Simulation summary

formula & space group & system & functional & remark & result \\
\hline
Mg$_{5}$Ti$_{13}$O$_{30}$ & #8 & - & r2SCAN+U & - & K$_{0}$ 176 GPa \\
Zr4N & P2/m & - & r²SCAN & - & density 6.50 g/cm^3; formation energy with respect to competing phases 27 meV per atom; E$_{coh}$ 6.31 eV/atom; Fermi-level density of states 0.62 per eV per atom \\
Zr$_{2}$Mn$_{3}$Ga & #194 & - & r²SCAN & - & number of electrons in occupied 4d states per Zr atom 3.1; mean energy of the filled zirconium 4d states measured from the Fermi level -1.62 eV; number of electrons in occupied 3d states per Mn atom 5.6; mean energy of the filled manganese 3d states measured from the Fermi level -2.57 eV; number of electrons in occupied 4s states per Ga atom 1.3; mean energy of the filled gallium 4s states measured from the Fermi level -7.00 eV \\
Sr$_{2}$BiAlO$_{6}$ & #14 & - & r²SCAN & - & K$_{0}$ 153 GPa \\
Nb$_{9}$Pd$_{26}$Ge & #139 & - & HSE & - & D(E) averaged from about 0.4 eV below to about 0.4 eV above E$_{F}$ 0.364 states/eV per atom \\
Ga$_{2}$AlPAs$_{2}$ & #156 & +1.5% (0001) biaxial strain & GGA-PBEsol & without LO-TO splitting & highest phonon wavenumber at q = 0 (without LO–TO splitting) 395 cm-1 \\
TaCoTe$_{5}$ & #63 & - & rVV10 & - & ΔE$_{f}$ -0.17 eV/atom \\
Ca$_{3}$Ir$_{2}$Ge$_{3}$ & #63 & - & r²SCAN & - & worst-axis ρ$_{0λ}$ 66.2 ×10⁻¹⁶ Ω m² \\
Sc$_{2}$Ir$_{5}$B$_{4}$ & #69 & - & r²SCAN & - & reflectance at 450 nm 49 %; reflectance at 550 nm 52 %; reflectance at 633 nm 52 %; reflectance at 650 nm 51 % \\
ScHfNiRh & F-43m & - & r²SCAN & - & DOS at E$_{F}$ 0.75 per eV per atom \\
Al$_{2}$Sn(BO$_{3}$)$_{2}$F$_{2}$ & #141 & V$_\text{F}$, at the defect's most favorable μ limit & r2SCAN with HSE06 band edges & - & formation energy with the Fermi level at midgap 2.02 eV \\
Ca$_{3}$Pt$_{3}$CuAs$_{4}$ & #47 & - & r²SCAN & - & shortest Pt–As bond length 2.40 Å; shortest Cu–As bond length 2.52 Å; shortest Ca–As bond length 3.13 Å; shortest Ca–Pt bond length 3.13 Å \\
amorphous SiO$_{2}$/predominantly crystalline HfO$_{2}$ with an oxide layer of 75% niobium and 25% scandium & - & - & r²SCAN & a learned potential made the glass & V$_{t}$ shift -0.205 V; added thickness 3.042 Å; energy per cation with respect to the bulk crystalline oxide 0.061 eV \\
La$_{2}$RhRuO$_{8}$ & #2 & - & r2SCAN shifted to the HSE06 gap & - & computed energy difference ΔE (absorption onset minus band gap) 0.02 eV; optical absorption edge at 10 μm⁻¹ (direct transitions only) 1.68 eV; direct optical absorption coefficient α at λ = 589 nm 11 per μm; η$_{max}$ of an ideal 0.5 μm thick solar cell (direct transitions only) 29.9 % \\
La2SF4 & R-3m & - & r²SCAN & - & number of electrons in occupied 5d states per La atom 1.1; normalized first moment of the occupied La 5d projected density of states about the VBM -3.81 eV; number of electrons in occupied 4f states per La atom 0.2; normalized first moment of the occupied La 4f projected density of states about the VBM -3.16 eV; number of electrons in occupied 3p states per S atom 4.8; normalized first moment of the occupied S 3p projected density of states about the VBM -0.66 eV \\
Li2TiTaIr2Ga2 & P-4m2 & - & r²SCAN & - & mean atoms-in-molecules (AIM) charge on Li 0.83 e; mean atoms-in-molecules (AIM) charge on Ti 1.37 e; mean atoms-in-molecules (AIM) charge on Ta 1.24 e; mean atoms-in-molecules (AIM) charge on Ir -2.18 e; mean atoms-in-molecules (AIM) charge on Ga 0.04 e \\